| compound | symmetry | theory | calculated band gap [eV] |
|---|---|---|---|
| Zn3PCl2I | Pm | r2SCAN meta-GGA | 2.3 |